Calculated properties

C₅H₅Br₅ [P2₁/c, monoclinic]
functional: r²SCAN+rVV10
energy separation between the two highest valence bands: 0.00 eV

holmium aluminium borate (HoAl₃(BO₃)₄) [R32, rhombohedral]
functional: r2SCAN
conduction-band density-of-states effective mass: 5.2 m0
Nc at 300 K: 3e+20 cm⁻³
splitting between the lowest and second-lowest conduction bands: 0.48 eV

Fe₃Rh [Immm, orthorhombic]
functional: r²SCAN with spin–orbit coupling
magneto-crystalline anisotropy energy density K_MCA: 0.35 MJ/m³
MAE: 0.036 meV per magnetic atom
magnetic anisotropy field HK: 0.39 T
magnetic hardness parameter √(K/(μ₀M_s²)): 0.30
theoretical maximum energy product: 571 kJ/m³
total spin magnetisation (μ₀M_spin): 2.23 T
observed: Fe0.75Rh0.25 (alloy): saturation moment per atom = 2.39 μB (0 K)

Ni₃InN [Pm-3m, cubic]
functional: r²SCAN with spin–orbit coupling
remark: The undoped crystal's own electrons and holes change the coefficient by 10 μV/K or more up to 10²¹ per cm³ at 300 K, up to 10²¹ at 600 K and up to 10²¹ at 900 K, and the second set's often at heavier doping and lower temperature too. Those values hang on the overlap, and on giving electrons and holes the same relaxation time. r2SCAN can close a real gap. HSE06 gives these bands no gap
intrinsic Seebeck coefficient at 300 K: 8 μV/K
intrinsic Seebeck coefficient at 600 K: 13 μV/K
intrinsic Seebeck coefficient at 900 K: 12 μV/K

BaPtNiAs₂ [I-4m2, tetragonal]
functional: r²SCAN+rVV10
density of states N(E) averaged over approximately EF ± 0.2 eV: 0.748 states/eV per atom

Sr₂Mg(BO₃)₂ [R-3m, rhombohedral]
functional: r2SCAN
remark: has imaginary modes; without LO-TO splitting
ω_max(Γ): 1271 cm^-1

CuCrO3 [C2/m]
functional: r²SCAN+U
shortest Cr–O bond length: 1.87 Å
shortest Cu–O bond length: 1.89 Å

orthorhombic Ni₂Si(100) contact on tetragonal CuInS₂(101)
functional: r²SCAN+rVV10 with HSE06 band edges
remark: this method failed a lab check: a barrier's change between two metals on one substrate
n-SBH: 0.46 eV
p-SBH: 0.73 eV

amorphous SiO₂/SrO-doped ZrO₂ (15 mol% SiO₂ and 9 mol% SrO)
functional: r²SCAN+rVV10
remark: a learned potential made the glass
Cahill-Pohl minimum thermal conductivity at 300 K: 1.0 W/m-K
Cahill-Pohl minimum thermal conductivity at high temperature: 1.2 W/m-K
longitudinal sound speed cL: 5.65 km s⁻¹
transverse sound velocity: 3.01 km s⁻¹

Cs2Th(BO3)2 [R-3m]
functional: r2SCAN
E_above_hull: 25 meV per atom
E_coh per atom: 6.22 eV atom⁻¹
crystallographic density Dx: 5.35 g cm⁻³
ΔHf (incl. SOC): -2.887 eV atom⁻¹

magnesium tin nitride (MgSnN₂) [Pna2₁, orthorhombic], mobile holes (h⁺)
functional: r²SCAN with spin–orbit coupling
(S²σ/τ)_max at T = 300 K subject to abs(S) ≥ 100 μV/K: 9.2 ×10¹⁰ W/(m K² s)

La₆Cu₂SiGeSe₁₄ [P3, trigonal], ε_[1-100] = -3.6%, uniaxial
functional: HSE06
calculated energy gap: 2.29 eV

polar orthorhombic hafnia-structured HfO₂(100)/TiN(001) interface
functional: r²SCAN+rVV10
remark: this method failed a lab check: a work of adhesion's change between two substrates
interfacial cleavage energy: 1.86 J/m²
work of adhesion (limited to the metal's work of cohesion): 1.86 J/m²
equilibrium wetting angle θeq: 87.6 deg

amorphous ZnO-Ga₂O₃-SnO₂ (24.2 mol% Ga₂O₃ and 9.9 mol% SnO₂, balance ZnO)
functional: r²SCAN+rVV10
remark: a learned potential made the glass; this method failed its lab check; its conductivities tend to be low
Allen-Feldman thermal conductivity at 300 K: 0.811 W/m-K
thermal diffusivity coefficient at 300 K: 0.304 mm²/s

Cd₄SSeTe₂ [I-42m, tetragonal]
functional: PET-MAD-S 1.6 (machine-learned potential)
mean atomic volume: 31.0 Å³/atom

As₂Te₅ [C2/m, monoclinic]
functional: r²SCAN with spin–orbit coupling
remark: The undoped crystal's own electrons and holes change the coefficient by 10 μV/K or more up to 10²⁰ per cm³ at 300 K, up to 10²⁰ at 600 K and up to 10²¹ at 900 K, and the second set's often at heavier doping and lower temperature too. Those values, of which some even have their sign reversed, hang on the overlap, and on giving electrons and holes the same relaxation time. r2SCAN can close a real gap. HSE06 gives these bands no gap
intrinsic Seebeck coefficient along the direction of highest electrical conductivity at 300 K: 23 μV/K
intrinsic Seebeck coefficient along the direction of highest electrical conductivity at 600 K: -27 μV/K
intrinsic Seebeck coefficient along the direction of highest electrical conductivity at 900 K: -54 μV/K
thermoelectric power of the undoped crystal along its second-best conducting axis at 300 K: 3 μV/K
thermoelectric power of the undoped crystal along its second-best conducting axis at 600 K: 13 μV/K
thermoelectric power of the undoped crystal along its second-best conducting axis at 900 K: -9 μV/K